SevenNet-0 (machine-learned potential) gives monoclinic CaV2O6 (calcium metavanadate) [C2/m] (+2.4% isotropic strain within the (001) plane) (remark: doubtful: it relaxed to a cell whose proportions differ from the given one's by over 8%) a V/N of 16.3 Å^3/atom.